First-principles data

Crystal, Symmetry, Method, Result
InSc2Y2N5, R3m, PET-OMat-S+D3(BJ) (machine-learned potential), cell volume V (hexagonal axes) 382.6 Å³; number of formula units Z 3
CaLiAs, P-62m, r2SCAN, cell volume V (Z = 3) 187.7 Å³; volume per atom 20.85 Å³
Nb3Te4Se2, P3m1, r²SCAN+rVV10, cell volume V (9 atoms) 240.2 Å³; volume per atom 26.69 Å³
ordered Hf0.75Zr0.25Ru, C2/m, PBEsol, cell volume V 531.3 Å³; number of atoms in the cell 32